DFT results

Task: estimate the r2SCAN with HSE06 band edges result for 4H-SiC(000-1) covered by Pt3Te4 (remark: this method failed its lab check).
Answer: electron barrier 1.52 eV and hole barrier 1.61 eV

Task: estimate the HSE06 result for BeRbBr3 (#12).
Answer: computed least direct gap 5.99 eV and computed band gap with spin-orbit coupling 5.91 eV

Q: What does r2SCAN give for RuMg2O4 (#91)?
A: The hole mass (in the ab plane) is 18 m_e and the hole mass (along c) is 3.0 m_e.

Q: What does r2SCAN+rVV10 give for epitaxial SrZrO3 grown on Ge(001), with 6 added O atoms (remark: it rests on a soft mode; an idealized interface; not checked against measurements)?
A: The inverse interface capacitance with relaxed ions is 6.0 m²/F and the added equivalent oxide thickness with relaxed ions is 2.1 Å.

Task: estimate the r2SCAN+rVV10 result for cubic LaAlO3(110) grown on cubic BN(110).
Answer: work of separation 1.62 J/m², shortest distance across 1.53 Å and interface dipole -2.02 eV

Task: estimate the r2SCAN+rVV10 result for Nb3Br7Cl (P3m1).
Answer: energy of formation -1.18 eV/atom

Q: What does TPSS give for TaNiGa (F-43m) (+1% biaxial strain in the (001) plane) (remark: doubtful: the gap is so narrow that the bands may be crossed or inverted)?
A: The computed smallest direct gap is 0.140 eV.

Task: estimate the r2SCAN+rVV10 result for a (100)-oriented Be4CdTe5 surface (#119) (Be4CdTe5-terminated, with Be4CdTe5 beneath, from the bulk band edges).
Answer: surface electron affinity 3.16 eV

In the lab, Ga2Se3 (Cc) shows a band gap of 1.98 eV (β, 300 K, electrical) and a band gap of 2.04 eV (β, 77 K, indirect, electroabsorption).
Q: What does HSEsol give for β-Ga2Se3?
A: The computed least direct gap is 2.10 eV, the computed band gap with spin-orbit coupling is 2.03 eV, the density is 5.14 g/cm³ and the energy above competing phases is -19 meV/atom.

Q: What does r2SCAN give for Tl3AsS3 (#160)?
A: The powder d is 26.5 pm/V, the largest d with pump and harmonic polarised alike is 36.1 pm/V and the Miller ratio is 0.053 pm/V.

Task: estimate the PET-OMAD-S+D3(BJ) (machine-learned potential) result for GaCdAsS (#160) (under biaxial strain of +2% in the (0001) plane).
Answer: energy relative to the unstrained cell 6.865 meV/atom and mean in-plane stress, positive in tension 2.372 GPa

Task: estimate the r2SCAN+rVV10 result for amorphous Ge20Se42Te38 (remark: a learned potential made the glass; this method failed its lab check; its conductivities tend to be low).
Answer: Allen-Feldman thermal conductivity at 300 K 0.126 W/(m K) and thermal diffusivity at 300 K 0.104 mm²/s